First-principles data

Within HSE, tetragonal MnNi<sub>2</sub>Ga<sub>3</sub> (110) in P4/mmm (5.8 Å thick film) (remark: doubtful) is found to have an electron spin polarization in an energy window around E<sub>F</sub> of -18.24 %.
Within HSE, tetragonal Y<sub>2</sub>MoNbSi<sub>2</sub> in P-4m2 is found to have an electron spin polarization in an energy window around E<sub>F</sub> of -30.86 % and a max. atomic spin moment m<sub>s</sub> of 0.282 μ_B.
Within GGA-PBEsol, tetragonal SrMn<sub>3</sub>O<sub>4</sub> in P4/mmm (remark: doubtful) is found to have an electron spin polarization in an energy window around E<sub>F</sub> of -44.08 %.
Within BEEF-vdW, trigonal Pt<sub>7</sub>Ni<sub>2</sub> in P-31m (at 5 GPa) (remark: doubtful) is found to have an electron spin polarization in an energy window around E<sub>F</sub> of -46.45 %.
Within r²SCAN, tetragonal RhCo<sub>2</sub>Ni<sub>2</sub>Al<sub>5</sub> (110) in P4/mmm (6.1 Å thick film) (remark: doubtful) is found to have an electron spin polarization in an energy window around E<sub>F</sub> of 11.34 %.